DFT results

Within r²SCAN, monoclinic potassium indium molybdenum oxide K5InMo4O16 in C2/c is found to have a unit cell volume (Z = 4) of 1695 Å³ and a volume per atom of 16.30 Å³. Au2Si in Fm-3m was studied in r²SCAN, where its volume of the unit cell (Z = 4) equals 214.3 Å³. Within HSE06, hexagonal Hf-Cd-Bi compound Hf6CdBi2 in P-62m is found to have a conventional cell volume (Z = 1) of 204.5 Å³ and a volume per atom of 22.72 Å³. cubic Mn in Fm-3m was studied in LDA (remark: doubtful), where its unit cell volume (4 atoms) equals 40.36 Å³. rhombohedral Cd3ZnS3Se in R3m was studied in PET-OMat-S (machine-learned potential), where its cell volume V (hexagonal axes, 24 atoms) equals 610.2 Å³. Within r²SCAN, tetragonal potassium copper fluoride KCuF4 in I4/mcm is found to have a volume of the conventional unit cell of 367.2 Å³, a number of formula units Z of 4 and a volume per atom of 15.30 Å³. rhombohedral aluminum titanium vanadium oxide Al2TiVO6 in R-3 was studied in r²SCAN, where its unit-cell volume (hexagonal axes, 60 atoms) equals 564.6 Å³. monoclinic beryllium arsenide BeAs2 in C2/c was studied in r²SCAN, where its unit cell volume equals 906.7 Å³ and its number of atoms in the cell equals 48. Within RPBE, monoclinic platinum nickel palladium silicide Pt2NiPdSi4 in Pm is found to have a cell volume of 237.4 Å³ and a number of atoms in the cell of 16. orthorhombic Zr-Fe-Sn compound Zr2Fe2Sn in Cmmm was studied in MACE-MPA-0 (machine-learned potential), where its conventional cell volume (Z = 2) equals 181.8 Å³ and its volume per atom equals 18.18 Å³. Bi4V2O11 in P21/c was studied in r2SCAN+U, where its unit-cell volume (34 atoms) equals 491.6 Å³ and its volume per atom equals 14.46 Å³. Within r2SCAN+rVV10, tetragonal cesium strontium tantalum oxide Cs2Sr2Ta3O10 in I4/mmm is found to have a volume of the conventional unit cell of 511.4 Å³ and a number of formula units Z of 2.